Crystal; Symmetry; System; Theory; Remark; Result; measured
Al5Sb3Te3; Pmm2, No. 25; -; DFT-HSE06; -; calculated direct gap Eg^dir 1.57 eV; -
LaY3Ag4; P4/mmm; -; DFT-r2SCAN; -; "CIELAB lightness L* 71; a* coordinate in CIELAB color space 11; b* -1; C* (CIELAB color) 11"; -
Ta2NbSe6H3; Cm, No. 8; -; HSE06+D3; -; "average distance between Ta and its 3 nearest neighbours 1.964 Å; average distance between Nb and its 3 nearest neighbours 1.952 Å"; -
Ag2RuF8; C2/m, No. 12; (001) facet, top layer AgF2, then 2 F; DFT-r2SCAN; -; mean in-plane tensile surface stress 0.5 N/m; -
MoPd3; I4/mmm, No. 139; -; DFT-HSE06; -; "electronic density of states near the Fermi level (within about 0.2 eV) 0.523 states/eV per atom; ⟨vF⟩ 5.435 10⁵ m/s; polycrystalline shear modulus in the Voigt-Reuss-Hill approximation 98.50 GPa; Hill-averaged Young's modulus 259.3 GPa; elastic stiffness coefficient c11 322.3 GPa; elastic stiffness coefficient c12 212.8 GPa"; -
potassium iodate; R3c, No. 161; -; DFT-r2SCAN; without LO-TO splitting; highest optical phonon frequency at Γ 795 1/cm; -
V2Ni9As; P4/mmm, No. 123; -; DFT-r2SCAN; -; formation enthalpy -0.16 eV/atom; -
rubidium zirconium phosphate; R-3c, No. 167; Nb_Zr; DFT-HSE06; further charges may be stable; "ε(+/0) − Ev 3.50 eV; donor ionization energy (+/0) 2.83 eV; acceptor ionization energy (0/-) 4.75 eV; Ec − ε(0/-) 1.58 eV"; -
Ge5AsTe4; I4/mmm, No. 139; (101) facet, top layer half a layer of Ge, then Te, Ge, Te, Ge and Te and, on the other side, top layer half a layer of Ge, then Te, Ge and As; r2SCAN+rVV10; -; "surface energy γ̄ (mean of top and bottom surfaces) 0.37 J m⁻²; mean tensile surface stress averaged over in-plane directions -0.1 N/m"; -
Ba3Mo2O9; R-3c, No. 167; at a temperature of 300 K; DFT-r2SCAN; -; "frequency at which the normalised accumulated lattice thermal conductivity for 100 nm crystallites reaches 50% 43 1/cm; frequency at which the normalised accumulated lattice thermal conductivity for 100 nm crystallites reaches 90% 242 1/cm"; -
beta-magnesium molybdate; -; v_Mg, at (0, 0.18, 0), Wyckoff 4g, synthesis conditions most conducive to this defect; r2SCAN with HSE06 band edges; further charges may be stable; formation energy with the Fermi level at midgap 2.33 eV; -
amorphous 89SiO2-11ZnO (mol%); -; -; r2SCAN with HSE06's shift; a learned potential made the glass; "calculated Tauc gap 6.063 eV; index of refraction (n) for 633 nm light 1.495"; -
3R-MoSeS; R3m; neutral S vacancy, S-rich; r2SCAN+rVV10; -; "unrelaxed defect formation energy 3.46 eV; ΔM_net 0.0 μ_B"; -
Ge5SSe3Te; R3m, No. 160; R3m ordering, 7% unlike pairs; DFT-r2SCAN; -; total energy with respect to the R3m configuration with 29% unlike-atom pairs 0.664 meV atom⁻¹; -
Sn2B2O5; P1, No. 1; -; DFT-r2SCAN; signs depend on the cell's orientation; "second-order non-linear optical coefficient d11 3.23 pm/V; second-order non-linear optical coefficient d33 -2.90 pm/V; second-order non-linear optical coefficient d12 -1.52 pm/V; second-order non-linear optical coefficient d13 1.31 pm/V; second-order non-linear optical coefficient d22 -1.13 pm/V; second-order non-linear optical coefficient d16 0.81 pm/V"; -
Sc6Sn2O; P-3m1; (0001) surface, 20.4 Å film; OFR2; -; electronic density of states near the Fermi level (within about 0.2 eV) 1.243 states/eV per atom; -
Ba2Ga3Sn; Pmm2, No. 25; -; DFT-r2SCAN; -; "volume-normalized absorption cross section of a small nanosphere in water (400–700 nm) 13 μm²/μm³; volume-normalized absorption cross section of a small nanosphere in water (700–1350 nm) 4.4 μm²/μm³"; -
barium disilicate; Pnma, No. 62; (100) facet; DFT-r2SCAN; -; surface energy 0.53 J m⁻²; -
ZnAlPS; R3m, No. 160; Ge_P; r2SCAN, against HSE06's band edges; -; "acceptor ionisation energy (EA − EV) 1.19 eV; energy separation between the deepest defect level and the nearest band edge 1.19 eV"; -
Ba4Ir2O9; P-3m1, No. 164; -; DFT-r2SCAN; -; "root-mean-square displacement of Ba along one axis at 0 K 0.037 Å; root-mean-square displacement of Ir along one axis at 0 K 0.027 Å; root-mean-square displacement of O along one axis at 0 K 0.064 Å"; -
CaMg14VO16; Pmmm, No. 47; -; r2SCAN+U; -; "mean Bader effective charge QB of Ca 1.47 e; mean Bader effective charge QB of Mg 1.74 e; mean Bader effective charge QB of V 1.45 e; mean Bader effective charge QB of O -1.71 e"; -
ramsdellite titanium(IV) oxide; Pnma, No. 62; -1.2% equibiaxial strain in (100); DD-RSH-CAM; -; calculated lowest direct band-gap energy E_dir 5.402 eV; unstrained TiO2 (anatase, I41/amd): smallest direct gap = 3.5 eV
zinc-blende ZnSe; F-43m; In on Zn's site next to interstitial H; DFT-HSE06; shallow levels aren't counted; "highest stable charge state 2 e; lowest stable charge state 0 e"; -
Mg5Se4S; Immm, No. 71; free holes; HSE06 with spin–orbit coupling; -; "thermoelectric power at 900 K and a carrier density of 1e+18 cm⁻³ 677 μV K⁻¹; thermoelectric power at 900 K and a carrier density of 1e+19 cm⁻³ 480 μV K⁻¹; thermoelectric power at 900 K and a carrier density of 1e+20 cm⁻³ 288 μV K⁻¹; thermoelectric power at 900 K and a carrier density of 1e+21 cm⁻³ 140 μV K⁻¹"; -
Sc6AsP3S2; C2/m, No. 12; -; DFT-r2SCAN; -; elastic stiffness C46 -7.7 GPa; -
NbSe2Cl2; P-1, No. 2; v_Nb, at the defect's most favorable μ limit; r2SCAN+rVV10 with HSE06 band edges; further charges may be stable; "ΔEf(q = -1) with the Fermi energy at the VBM 2.42 eV; ΔEf(q = -2) with the Fermi energy at the VBM 4.01 eV; ΔEf(q = -3) with the Fermi energy at the VBM 6.06 eV"; -
Ca2Pd2Bi; P4/mbm, No. 127; -; DFT-r2SCAN; -; formation enthalpy -0.73 eV/atom; -
Ca2ZrWO6; P21/c, No. 14; -; r2SCAN+U; -; "avg. Bader vol. (Ca) 11.7 Å³; avg. Bader vol. (Zr) 9.9 Å³; avg. Bader vol. (W) 11.0 Å³; avg. Bader vol. (O) 13.5 Å³"; -
InSn2Se3; Immm, No. 71; -; r2SCAN+rVV10; -; "selenium 4p occupation number per atom 4.5; centroid of the occupied Se 4p PDOS (EF = 0) -3.55 eV"; -
ScAu6In; C2/m; -; DFT-r2SCAN; -; "shear modulus G 27.1 GPa; Young's modulus 76.1 GPa; Poisson's ratio ν 0.40; mass density 15.3 g/cc; bulk modulus 128 GPa; AU 0.89"; -
HgBiAs; P3m1; -; DFT-PBEsol; -; calculated band gap 0.00 eV; -
wurtzite-derived Zn2PN3; -; -; DFT-r2SCAN; -; specific heat (300 K) 0.493 J g⁻¹ K⁻¹; -